Compound, Symmetry, Case, Method, Remark, Result
rutile GeO2, P42/mnm, As on Ge's site, HSE06, -, net magnetic moment of the defect with charge +1 0 Bohr magnetons; net magnetic moment of the defect with charge -1 0 Bohr magnetons
Ni2VO4F, P2_1/c, -, r2SCAN+U, -, atomic volume 12.7 Å³ per atom
Ga2P3O9F3, P6_3/m, -, r²SCAN, -, "u_rms of F along c at 298 K 0.154 angstrom; u_rms,⊥c(F, 298 K) 0.112 angstrom"
GaGeSb, P-3m1, -, r2SCAN + SOC, "The undoped crystal's own electrons and holes change the coefficient by 10 μV/K or more up to 10²⁰ per cm³ at 300 K, up to 10²⁰ at 600 K and up to 10²⁰ at 900 K, and the second set's often at heavier doping and lower temperature too. Those values hang on the overlap, and on giving electrons and holes the same relaxation time. r2SCAN can close a real gap", ratio of a-axis electrical conductivity to relaxation time at 300 K without doping 23 ×10¹⁸ per Ω m s; ratio of a-axis electrical conductivity to relaxation time at 600 K without doping 27 ×10¹⁸ per Ω m s; ratio of a-axis electrical conductivity to relaxation time at 900 K without doping 33 ×10¹⁸ per Ω m s; intrinsic σ/τ along c at 300 K 11 ×10¹⁸ per Ω m s; intrinsic σ/τ along c at 600 K 12 ×10¹⁸ per Ω m s; intrinsic σ/τ along c at 900 K 13 ×10¹⁸ per Ω m s
Fr2Tl2I3Br, Pm, uniaxially strained by +2% along [001], rVV10, -, atomic volume 48.7 Å³ per atom
Pu(TeO3)2, P2_1/c, -, r²SCAN, -, second-order elastic constant C44 34.5 GPa; second-order elastic constant C55 25.7 GPa; second-order elastic constant C66 24.9 GPa; second-order elastic constant C15 3.6 GPa; second-order elastic constant C25 3.7 GPa; second-order elastic constant C35 -0.7 GPa
CaCoTeO6, C2, -, r2SCAN+U, -, second-order elastic constant C44 48.3 GPa; second-order elastic constant C55 49.4 GPa; second-order elastic constant C66 75.2 GPa; second-order elastic constant C15 14.1 GPa; second-order elastic constant C25 -15.1 GPa; second-order elastic constant C35 1.7 GPa
InGaP2(001) contacted by Ti2N, -, -, r²SCAN, -, interfacial energy 0.46 J/m^2
ScCoAlSi, Cmc2_1, -, r²SCAN, -, shear modulus of elasticity 85 GPa; Young's modulus 209 GPa
SrLaAuS3, Cmcm, electron carriers, HSE06 + SOC, -, S at carrier concentration 1e+18 cm⁻³ and T = 900 K -621 μV K⁻¹; S at carrier concentration 1e+19 cm⁻³ and T = 900 K -425 μV K⁻¹; S at carrier concentration 1e+20 cm⁻³ and T = 900 K -245 μV K⁻¹; S at carrier concentration 1e+21 cm⁻³ and T = 900 K -100 μV K⁻¹
ScPd2Au, Pmmn, -, r²SCAN, -, average atomic basin volume of scandium from Bader analysis 10.1 Å³; average atomic basin volume of palladium from Bader analysis 17.9 Å³; average atomic basin volume of gold from Bader analysis 20.2 Å³
tin ditelluride, I4/mmm, -, r2SCAN+rVV10, -, "resistivity × MFP, worst axis 346 ×10⁻¹⁶ Ω m²"